First-principles data

Compound & Symmetry & Functional & Remark & Alloy formation enthalpy from the Pm$\bar{3}$m parent compounds RuAl and RuSn [meV atom⁻¹] \\
\hline
Ru$_{4}$Al$_{3}$Sn & Im$\bar{3}$m, #229 & SCAN & doubtful: it includes the strain energy of another functional's geometry & -2.088 \\